DFT results

With HSE06 hybrid DFT, we obtain for Sc2Ti2WAl3 (I-4m2) a near-Fermi-level density of states (DOS, window half-width ≈ 0.2 eV) of 0.409 states/eV per atom. With r2SCAN meta-GGA, we obtain for ScRh2In (P4/mmm) a 450 nm reflectance of 52 %, a 550 nm reflectance of 53 %, a 633 nm reflectance of 52 % and a 650 nm reflectance of 53 %. Calculations on Cd15RhO8Te8 (C2) with r2SCAN meta-GGA yield a theoretical density of 6.48 g/cm³, a formation energy with respect to competing phases of 186 meV atom⁻¹ and a cohesive energy (E_coh) of 2.67 eV atom⁻¹. Calculations on Bi2SnTe4 (R-3m) with r2SCAN+rVV10 yield an average volume per atom of 34.0 Å3/atom. Calculations on MgIn2GeN4 (I-42m) with DFT (PBEsol) yield a wavenumber of the lowest-lying optical phonon at the Brillouin zone centre (negative if imaginary) of 138.3 1/cm. With r2SCAN meta-GGA, we obtain for Ca2Pd3Si (R-3m) a Pd–Si nearest-neighbor distance of 2.58 Å and a Ca–Pd nearest-neighbor distance of 2.95 Å. With r2SCAN+D4, we obtain for BiSbOS2 (P4/nmm) a net magnetic moment μ of 0.00 Bohr magnetons per atom. Calculations on Li2MoSiN4 (I-4) with r2SCAN meta-GGA yield a Si–N nearest-neighbor distance of 1.74 Å, a Mo–N nearest-neighbor distance of 1.85 Å and a Li–N nearest-neighbor distance of 2.11 Å. With r2SCAN meta-GGA, we obtain for Zr2FeSi2 (Immm) a resistivity × MFP, worst axis of 22.2 ×10⁻¹⁶ Ω m². With HISS, we obtain for WPt3 (Pm-3m) a calculated energy gap of 0.00 eV. With r2SCAN meta-GGA, we obtain for ZrTi2Ni4Sb4 (I-42m) a V_zz at the Zr nucleus of -0.80 ×10²¹ V/m², an EFG asymmetry (Zr) of 0.00, a magnitude of e²qQ/h at the Zr site of 3.41 MHz, a highest ν_NQR(Zr) of 1.02 MHz, a V_zz at the Ti nucleus of 0.22 ×10²¹ V/m² and an EFG asymmetry (Ti) of 0.00. Calculations on Sr2Ca2Zn3 (R-3m) with r2SCAN meta-GGA yield a Ca–Zn nearest-neighbor distance of 3.07 Å and a Sr–Zn nearest-neighbor distance of 3.27 Å. With r2SCAN with HSE06 band edges, we obtain for interstitial H in TiGeO4 (P21/c) (remark: further charges may be stable) an emission bandwidth at room temperature for hole capture by a center of charge 0 of 0.58 eV. With r2SCAN meta-GGA, we obtain for NaBa2AmO6 (Fm-3m) an E_above_hull of 10 meV atom⁻¹, a cohesive energy (E_coh) of 4.92 eV atom⁻¹, a theoretical density of 6.93 g/cm³ and a ΔE_f with SOC of -2.605 eV atom⁻¹. With r2SCAN meta-GGA, we obtain for CoRh (P4/mmm) a bulk modulus of 225 GPa. Calculations on YFeAl5 (P4/mmm) with r2SCAN meta-GGA yield an average volume of yttrium atoms by Bader partitioning of 15.3 Å³, an average volume of iron atoms by Bader partitioning of 29.2 Å³ and an average volume of aluminum atoms by Bader partitioning of 15.6 Å³.